Formula; Symmetry; Method; Result
V2MoAu; P4/mmm; TPSS; "cell volume 59.43 Å³; number of atoms in the cell 4"
MnZrSe3; No. 148; r2SCAN+rVV10; cell volume (hexagonal axes, 30 atoms) 703.2 Å³
HgZn7S6Se2; P3m1; PBEsol+U; "cell volume 332.8 Å³; number of atoms in the cell 16"
ZrW2MoN4; No. 10; SevenNet-0 (machine-learned potential); "cell volume (8 atoms) 84.83 Å³; volume per atom 10.60 Å³"
MgTiN2; No. 59; PBEsol; "cell volume (8 atoms) 94.61 Å³; volume per atom 11.83 Å³"
PtSeTe; P63mc; r2SCAN+D3(BJ); cell volume (Z = 2) 139.2 Å³
CaTiBr6; No. 148; PBEsol; "cell volume (hexagonal axes) 691.6 Å³; number of atoms in the cell 24"
In2AlSb3; Cm; HSE12s; cell volume (Z = 2) 309.7 Å³